DFT results

orthorhombic ordered Sr₀.₅Ca₀.₅Ga₂ (Imm2, orthorhombic) was studied in r²SCAN, where its bulk resistivity times mean free path along the axis where the product is largest equals 55.4 ×10⁻¹⁶ Ω m².
monoclinic H₆N₄NiO₄ (C2/m, monoclinic) (at 6 GPa) was studied in r2SCAN+rVV10, where its CBM effective mass equals 1.29 m₀.
orthorhombic Co₅Mn (Cmmm, orthorhombic) was studied in r²SCAN, where its stiffness coefficient c11 equals 273 GPa, its stiffness coefficient c12 equals 140 GPa, its stiffness coefficient c13 equals 142 GPa, its stiffness coefficient c22 equals 366 GPa, its stiffness coefficient c23 equals 58.5 GPa and its stiffness coefficient c33 equals 367 GPa.
BaV2O2F8 (P-1) (at 600 K) was studied in r2SCAN+rVV10, where its frequency below which phonons contribute 50% of κL in 100 nm grains equals 52 cm-1 and its frequency below which phonons contribute 90% of κL in 100 nm grains equals 643 cm-1.
Within r²SCAN, tetragonal Ge₄Pd₃RhY₂ (P4̄m2, tetragonal) is found to have an interband part of Im ε(ω) at a photon energy of 0.5 eV of 45, an interband part of Im ε(ω) at a photon energy of 0.75 eV of 28, an interband part of Im ε(ω) at a photon energy of 1 eV of 28, an interband part of Im ε(ω) at a photon energy of 1.25 eV of 24, an interband part of Im ε(ω) at a photon energy of 1.5 eV of 25 and an interband part of Im ε(ω) at a photon energy of 2 eV of 14.
A Ta dopant on a Mg site in cubic ordered Mg₀.₁₂₅Zn₀.₈₇₅Se (F4̄3m, cubic) was studied in r2SCAN with HSE06 band edges (remark: further charges may be stable), where its ZPL energy for electron capture by the +2 charge state equals 1.48 eV, its relaxation energy for electron capture in charge state +2 equals 0.25 eV, its mean phonon energy ħω for electron capture at q = +2 equals 25 meV, its lower bound on the HR factor for electron capture at charge +2 equals 10.0, its classical energy barrier to non-radiative electron capture by the defect in charge state +2 equals 1.50 eV and its emission peak energy for radiative electron capture in charge state +2 equals 1.23 eV.
P-type carriers in monoclinic ordered SnSe₀.₅S₁.₅ (Cm, monoclinic) was studied in r2SCAN + spin-orbit coupling (remark: The undoped crystal's own electrons and holes change the coefficient by 10 μV/K or more up to 10¹⁸ per cm³ at 900 K, and the second set's often at heavier doping and lower temperature too. Those values hang on the gap, and on giving electrons and holes the same relaxation time. r2SCAN usually makes a gap too narrow. HSE06 gives these bands a gap of 1.79 eV), where its Seebeck coefficient S at T = 900 K and doping concentration 1e+18 cm⁻³ equals 751 μV K⁻¹, its Seebeck coefficient S at T = 900 K and doping concentration 1e+19 cm⁻³ equals 584 μV K⁻¹, its Seebeck coefficient S at T = 900 K and doping concentration 1e+20 cm⁻³ equals 387 μV K⁻¹ and its Seebeck coefficient S at T = 900 K and doping concentration 1e+21 cm⁻³ equals 200 μV K⁻¹.
Within GGA-PBEsol, hexagonal LaNi₄Sn₂Y (P6̄m2, hexagonal) is found to have a computed bandgap of 0.00 eV.
tetragonal Pt₄RhSc₅ (P4/mmm, tetragonal) was studied in r²SCAN, where its EFG tensor eigenvalue Vzz for Rh equals -0.61 ×10²¹ V/m² and its EFG asymmetry parameter η at the Rh site equals 0.00.
ThCo (Cmcm) was studied in r²SCAN, where its computed bandgap equals 0.00 eV.
Within r2SCAN+rVV10, monoclinic Ca₂HfSb₄Sc (P2/m, monoclinic) is found to have a DOS(EF) of 0.26 per eV per atom.
Within r²SCAN, the (100) surface of B2 CoGa (Pm-3m) (ending in half a plane of Ga over Co) is found to have a displacement of surface gallium atoms away from the middle of the slab of -0.16 Å.
tetragonal Ir₅P₂Sc₂ (P4/mmm, tetragonal) was studied in r²SCAN, where its bulk modulus K equals 234 GPa.
Within r2SCAN+rVV10 shifted to the HSE06 gap, monoclinic Cu₂MnSe₂SnTe₂ (C2, monoclinic) is found to have a computed offset of the absorption onset above the band gap of 0.03 eV, a direct absorption onset at α = 10 μm⁻¹ of 1.46 eV, an α_direct at λ = 589 nm of 20 per μm and an ideal solar cell efficiency for a 0.5 μm thick absorber with direct absorption only of 25.4 %.
Within r²SCAN, tetragonal BiGe₂O₈Zr (I4̄m2, tetragonal) is found to have a Bader partial charge averaged over Bi sites of 2.36 e, a Bader partial charge averaged over Zr sites of 2.76 e, a Bader partial charge averaged over Ge sites of 2.45 e and a Bader partial charge averaged over O sites of -1.25 e.
Within GGA-PBEsol, AgCu2VSe4 (P-42m) is found to have a bulk modulus K of 35 GPa.
a (0001)-oriented trigonal Na₂S₉Sc₆ surface (P3̄1m, trigonal) was studied in r²SCAN, where its work function equals 1.57 eV.
Within rVV10, α-MoTe₂ is found to have a softest optical mode frequency at q = 0 (negative if unstable) of 22.88 cm-1.
ScHf5N6 (C2/m) was studied in r²SCAN, where its density equals 12.28 g/cm^3, its E_compound − E_competing phases equals 13 meV per atom, its cohesion energy equals 7.40 eV per atom and its electronic DOS g(EF) equals 0.28 per eV per atom.
Within r2SCAN+rVV10, a 2D sheet of Ga₂Mn₂Se₅ (two layers, parallel, Se over Se) is found to have a unit-cell parameter a of 3.862 Å, an average nearest-neighbour interatomic distance of 2.471 Å, a geometric thickness (center to center of the outermost atoms) of 29.51 Å and a spacing d between monolayer centers in the bilayer of 16.74 Å.
Ba2Ca2Zn2AsPBi2 (Cm) was studied in MN12-SX, where its computed direct band gap equals 0.867 eV.
Within r2SCAN+rVV10, rhombohedral BiO₆Sc₃ (R3̄m, rhombohedral) is found to have a density of 5.80 g/cm^3, an E_compound − E_competing phases of 267 meV per atom and a cohesion energy of 6.23 eV per atom.
orthorhombic IIn₃Te₃ (Pnma, orthorhombic) was studied in HSE, where its computed bandgap equals 1.96 eV.
double perovskite CoMnO₆Y₂ was studied in r2SCAN+U, where its O 2p orbital occupancy per atom equals 5.0 and its centroid of the occupied O 2p PDOS (E_VBM = 0) equals -2.95 eV.